First-principles data

A Te antisite on the Zn site (Te$_\text{Zn}$) in Zn$_{8}$TeSe$_{7}$ [F-43m] (site 16e at 0.62 0.62 0.62, in the growth that favours it most) was studied in r2SCAN with HSE06 band edges (remark: further charges may be stable), where its energy of defect formation with the Fermi level at the gap centre equals 2.29 eV.
Interstitial H in rhombohedral F6Na2RbTm [R3] (growth conditions most conducive to defect formation) was studied in r2SCAN with HSE06 band edges, where its energy of defect formation with the Fermi level at the gap centre equals 0.77 eV.
Substitutional N on the S site (N$_\text{S}$) in 2H-stannic sulfide [P-3m1] (in the growth that favours it most) was studied in r2SCAN+rVV10 with HSE06 band edges (remark: further charges may be stable), where its energy of defect formation with the Fermi level at the gap centre equals 3.21 eV.
Interstitial Se in CdZn7Se8 [F-43m] (in the growth that favours it most) was studied in r2SCAN with HSE06 band edges, where its energy of defect formation with the Fermi level at the gap centre equals 2.12 eV.
Within r2SCAN with HSE06 band edges, substitutional S on the N site (S$_\text{N}$) in BaSiN$_{2}$ [Cmce] (site 8f at 0 0.1 0.42, in the growth that favours it most) (remark: further charges may be stable) is found to have an energy of defect formation with the Fermi level at the gap centre of 3.23 eV.
Within r2SCAN+rVV10 with HSE06 band edges, Na vacancy in Na3SiSe4 [P21/c] (site 4e at 0.43 0.61 0.48, in the growth that favours it most) (remark: further charges may be stable) is found to have an energy of defect formation with the Fermi level at the gap centre of 0.52 eV.
F on O's site in SrTiO3 [P4mm] (site 1b at 0.5 0.5 0.02, in the growth that favours it most) was studied in r2SCAN with HSE06 band edges (remark: By its imaginary polar vibration the perfect crystal would distort at 0 K, and these numbers are for the undistorted form), where its energy of defect formation with the Fermi level at the gap centre equals -1.51 eV.
A Rh-site vacancy (V$_\text{Rh}$) in half-Heusler ZrRhSb (in the growth that favours it most) was studied in r2SCAN with HSE06 band edges, where its energy of defect formation with the Fermi level at the gap centre equals 1.16 eV.
Substitutional O on the F site (O$_\text{F}$) in LiTiF$_{5}$ [C2/c] (site 4e at 0 0.93 0.25, in the growth that favours it most) was studied in r2SCAN with HSE06 band edges (remark: further charges may be stable), where its energy of defect formation with the Fermi level at the gap centre equals 1.49 eV.
Al on Te's site in BaAl2Te4 [P4/nbm] (in the growth that favours it most) was studied in r2SCAN+rVV10 with HSE06 band edges (remark: further charges may be stable), where its energy of defect formation with the Fermi level at the gap centre equals 2.88 eV.
Within r2SCAN+rVV10 with HSE06 band edges, a Mg-site vacancy (V$_\text{Mg}$) in Mg$_{3}$CdTe$_{4}$ [P-43m] (in the growth that favours it most) (remark: further charges may be stable) is found to have an energy of defect formation with the Fermi level at the gap centre of 1.49 eV.
Substitutional F on the O site (F$_\text{O}$) in Pb$_{2}$Ti$_{3}$O$_{8}$ [C2/m] (site 8j at 0.09 0.23 0.89, in the growth that favours it most) was studied in r2SCAN+rVV10 with HSE06 band edges (remark: further charges may be stable), where its energy of defect formation with the Fermi level at the gap centre equals -0.22 eV.
C on P's site in BeP2 [C2/c] (site 8f at 0.17 0.06 0.92, in the growth that favours it most) was studied in r2SCAN with HSE06 band edges, where its energy of defect formation with the Fermi level at the gap centre equals 1.68 eV.
H in an interstitial position (H$_\text{i}$) in ilmenite-type lithium metaniobate [R-3] (in the growth that favours it most) was studied in r2SCAN with HSE06 band edges (remark: further charges may be stable), where its energy of defect formation with the Fermi level at the gap centre equals 0.16 eV.
S vacancy in Ba2GeS4 [Pnma] (site 4c at 0.19 0.25 0.41, in the growth that favours it most) was studied in r2SCAN+rVV10 with HSE06 band edges (remark: further charges may be stable; The perfect crystal gains by a distortion that a defect or a carrier set off in another calculation, so it is probably unstable at 0 K, and these numbers are for the undistorted form; From another starting structure this defect rearranged the whole cell, so a lower form exists, its energies are upper limits, and its levels may be wrong), where its energy of defect formation with the Fermi level at the gap centre equals 0.96 eV.
Within r2SCAN with HSE06 band edges, substitutional Er on the Cd site (Er$_\text{Cd}$) in Cd$_{2}$ZnS$_{3}$ [Imm2] (in the growth that favours it most) is found to have an energy of defect formation with the Fermi level at the gap centre of 0.50 eV.
Substitutional N on the S site (N$_\text{S}$) in Cu$_{2}$HgSiTeS$_{3}$ [Cm] (site 2a at 0.89 0 0.73, in the growth that favours it most) was studied in r2SCAN with HSE06 band edges (remark: further charges may be stable), where its energy of defect formation with the Fermi level at the gap centre equals 2.73 eV.
Substitutional K on the Ba site (K$_\text{Ba}$) in Ba$_{4}$In$_{2}$Te$_{2}$Se$_{5}$ [P4/mbm] (site 4e at 0 0 0.29, in the growth that favours it most) was studied in r2SCAN+rVV10 with HSE06 band edges (remark: further charges may be stable), where its energy of defect formation with the Fermi level at the gap centre equals -0.07 eV.
Substitutional F on the O site (F$_\text{O}$) in lunar caustic (AgNO$_{3}$) [R3c] (in equilibrium with the phases into which the crystal would decompose) was studied in r2SCAN with HSE06 band edges, where its energy of defect formation with the Fermi level at the gap centre equals 1.64 eV.
Substitutional As on the Si site (As$_\text{Si}$) in CuSi$_{2}$P$_{3}$ [Cc] (site 4a at 0.48 0.08 0.5, in the growth that favours it most) was studied in r2SCAN with HSE06 band edges, where its energy of defect formation with the Fermi level at the gap centre equals 1.09 eV.
Within r2SCAN+rVV10 with HSE06 band edges, a Ga antisite on the Cd site (Ga$_\text{Cd}$) in CdGaSbS [R3m] (in the growth that favours it most) (remark: further charges may be stable) is found to have an energy of defect formation with the Fermi level at the gap centre of 0.76 eV.
Within r2SCAN with HSE06 band edges, H in an interstitial position (H$_\text{i}$) in Bi(BF$_{4}$)$_{3}$ [P6$_{3}$/m] (in the growth that favours it most) is found to have an energy of defect formation with the Fermi level at the gap centre of 0.30 eV.
A Cu-site vacancy (V$_\text{Cu}$) in SrLuCuS$_{3}$ [Cmcm] (in the growth that favours it most) was studied in r2SCAN with HSE06 band edges, where its energy of defect formation with the Fermi level at the gap centre equals -0.16 eV.
Interstitial Be (Be$_\text{i}$) in antifluorite diberyllium carbide (in the growth that favours it most) was studied in r2SCAN with HSE06 band edges (remark: further charges may be stable), where its energy of defect formation with the Fermi level at the gap centre equals 4.48 eV.